DFT (r2SCAN) run on tetragonal ScMg4Zn5 in P4/mmm finished: ΔE_hull = 61 meV/atom, E_coh = 1.97 eV per atom, D(E_F) = 0.36 per eV per atom, band-structure Sommerfeld coefficient γ_band = 8.6 mJ/(mol K²), ρ_calc = 4.44 g/cm3
PBEsol+DMFT run on cubic TaTcIrAl in F-43m finished: electronic specific-heat coefficient γ = 0.416 mJ/(mol K²)